Crystal	Symmetry	Method	Result
PbO2	#141	MS1	conventional cell volume (Z = 4) 197.5 Å³; volume per atom 16.45 Å³
ZrSiO4	#216	PET-MAD-S 1.6 (machine-learned potential)	conventional cell volume (Z = 4) 556.3 Å³